- CaScRuO6 (P-31c): r2SCAN meta-GGA mean combined spin moment of each Ru atom and the polarization it induces 0.99 μB